Computed values

| Compound | Symmetry | Case | Functional | Result |
|---|---|---|---|---|
| C13H15Cl2NO | P21 | - | r²SCAN+rVV10 shifted to the HSE06 gap | refractive index at 589 nm (at 3° from a) 1.70; refractive index at 589 nm (along b) 1.73; refractive index at 589 nm (nearly perpendicular to the ab plane) 1.78 |
| Ce3NaGeS7 | P6_3 | evaluated at temperature T = 300 K | r2SCAN | median free path (heat carriers) 42 nm; median speed (heat carriers) 2.6 km/s; median lifetime (heat carriers) 13 ps |
| Sn3AgNi4La2 | P-4m2 | - | r2SCAN | mean Bader charge (La) 1.56 e; mean Bader charge (Ni) -0.52 e; mean Bader charge (Ag) -0.39 e; mean Bader charge (Sn) -0.22 e |
| Ga5BP6 | Pmm2 | - | HISS+SOC | calculated smallest direct gap 2.032 eV |